r2SCAN meta-GGA predicts that ZrNbN$_{2}$ [P4/mmm] (+1.12% shear strain between [110] and [001]) has an average nearest-neighbor distance of 2.248 Å, a d$_{min}$(N–first shell) of 2.248 Å and a longest N bond length in the first coordination shell of 2.252 Å. r2SCAN meta-GGA gives Sr3Al2P4 [C2/c] a shear modulus G of 33.1 GPa, a Young's modulus of elasticity of 83.0 GPa, a Poisson's ratio of 0.25, a crystallographic density D$_{x}$ of 3.26 g cm⁻³, a K of 55.2 GPa and a universal anisotropic index of 0.58. r2SCAN meta-GGA predicts that Sr$_{3}$Ga$_{2}$Sn$_{4}$ [C2/m] has a volume-normalized absorption cross section of a small nanosphere in water (400–700 nm) of 11 μm²/μm³ and a volume-normalized absorption cross section of a small nanosphere in water (700–1350 nm) of 3.7 μm²/μm³. r²SCAN+rVV10 with HSE06 band edges predicts that S on Se's site in In2Se2S [C2/m] (site 4i at 0.1 0 0.81, in the growth that favours it most) (remark: The perfect crystal gains by a distortion that a defect or a carrier set off in another calculation, so it is probably unstable at 0 K, and these numbers are for the undistorted form) has a midgap formation energy of 0.07 eV. DFT (PBEsol) predicts that W4B3 [C2/m] has a mean atomic volume of 11 A^3/atom. r²SCAN with HSE06 band edges gives sulfur-site fluorine in ordered Mg$_{0.8}$Hg$_{0.2}$S [R3m] (site 3a at 0 0 0.95, in the growth that favours it most) (remark: further charges may be stable) a midgap formation energy of 1.46 eV. r²SCAN+rVV10 predicts that La$_{2}$NI$_{2}$Br [C2/m] has an E_above_hull of 47 meV/atom, a cohesive energy of 4.88 eV per atom, a crystallographic density D$_{x}$ of 5.52 g cm⁻³ and a formation energy with SOC of -1.934 eV per atom. HSE06 hybrid DFT gives the vacancy-aluminum pair ($\mathrm{V_{O}}$–$\mathrm{Al_{Si}}$) in hafnon (hafnium silicate) a binding energy (p-type limit, E$_{F}$ = E$_{v}$, positive = bound) of 0.88 eV, a binding energy (E$_{F}$ = E$_{v}$ + E$_{g}$/2, positive = bound) of 0.62 eV and a binding energy (neutral defects, positive = bound) of 3.29 eV. HSE06 + SOC gives holes in CdCN2 [R-3m] a Seebeck coefficient at 900 K and a carrier concentration of 1e+18 cm⁻³ of 811 μV K⁻¹, a Seebeck coefficient at 900 K and a carrier concentration of 1e+19 cm⁻³ of 613 μV K⁻¹, a Seebeck coefficient at 900 K and a carrier concentration of 1e+20 cm⁻³ of 414 μV K⁻¹ and a Seebeck coefficient at 900 K and a carrier concentration of 1e+21 cm⁻³ of 217 μV K⁻¹. EAM (force field) gives Ti$_{4}$Cu$_{9}$Ag$_{3}$ [Pm$\bar{3}$m] a mean atomic volume of 15 A^3/atom. r²SCAN shifted to the HSE06 gap gives TlPaWO$_{6}$ [Imma] an a-axis refractive index at 589 nm of 2.22, a refractive index along the b axis at 589 nm of 2.21 and a refractive index n$_{c}$ at 589 nm of 2.23. r2SCAN meta-GGA predicts that LaPd$_{2}$Pt$_{2}$Ag [Imm2] has a θ$_{D}$^el of 258.4 K. r²SCAN+rVV10 with HSE06 band edges gives the antimony vacancy in CdAlSbS [R3m] (in the growth that favours it most) a midgap formation energy of 3.34 eV. r2SCAN meta-GGA predicts that V$_{5}$Fe$_{3}$ [P4/mmm] has a volume-normalized absorption cross section of a small nanosphere in water (400–700 nm) of 10 μm²/μm³ and a volume-normalized absorption cross section of a small nanosphere in water (700–1350 nm) of 3.8 μm²/μm³. r²SCAN+U+rVV10 and HSE06 predicts that Sr$_{2}$FeO$_{3}$Br [P4/nmm] has a highest LO frequency of the IR-active modes of 693 cm^-1. r2SCAN meta-GGA predicts that Y$_{2}$Rh$_{2}$Ir$_{3}$B$_{4}$ [Fmmm] has a bulk modulus of 219 GPa.